Simulation summary

Task: estimate the DFT-r2SCAN result for Cd2Zn3InGa4As5S5 [Pmm2].
Answer: density 4.92 g/cm³, energy above competing phases 29 meV/atom and cohesive energy 3.12 eV/atom

Q: What does DFT-r2SCAN give for amorphous Pd40Cu20Ni20P20 (remark: a learned potential made the glass)?
A: The density is 9.19 g/cm³.

Task: estimate the r²SCAN+rVV10 result for Hf–Al–O–N glass (23.6 at.% Hf, 13.2 at.% Al, 55.6 at.% O and 7.6 at.% N) (remark: a learned potential made the glass).
Answer: density 7.758 g/cm³, Young's modulus 157.372 GPa, mean coordination of the cations 5.653, mean bond length 2.032 Å and formation energy -3.289 eV/atom

Task: estimate the DFT-r2SCAN result for CuNi₃O [Pm3̄m].
Answer: density 8.09 g/cm³, energy above competing phases 313 meV/atom, cohesive energy 4.29 eV/atom and states at Fermi level 0.52 per eV per atom

Task: estimate the DFT-r2SCAN result for Ta₂HfO₄ [I4₁/amd].
Answer: density 12.99 g/cm³, mean distance to the nearest neighbour 2.123 Å, lattice constant a 6.721 Å, lattice constant c 6.844 Å and mean distance from the Ta site to its 6 nearest neighbours 2.222 Å

Task: estimate the a learned potential result for Si₂₂.₇Ta₇.₈Sc₁.₉O₆₇.₆ glass.
Answer: density 3.413 g/cm³, number density 64.005 atoms/nm³ and mean coordination of the cations 4.331

Task: estimate the DFT-r2SCAN result for Lu2AsTe [P-3m1].
Answer: density 9.086 g/cm³, mean distance to the nearest neighbour 2.887 Å, lattice constant a 4.077 Å and lattice constant c 28.05 Å

Q: What does DFT-r2SCAN give for delta-TaN [Fm-3m]?
A: The density is 15.24 g/cm³, the cohesive energy is 7.33 eV/atom and the states at Fermi level is 0.365 per eV per atom.
As measured, it has a density of 15.6 g/cm³ (δ, fcc). As measured, TaN (hexagonal, P-62m) has a cohesive energy of 7.8 eV per atom (atomization enthalpy at 298 K, thermochemical cycle).